Simulation summary

LaUO2Cl2 in P4mm, tetragonal, absolute temperature 300 K | r2SCAN+U | cubic anharmonic force as a percentage of the harmonic force at classical thermal displacements 14 | percentage contribution of four-phonon processes to the scattering of heat-carrying phonons 8 | percentage contribution of tunneling to thermal conductivity 5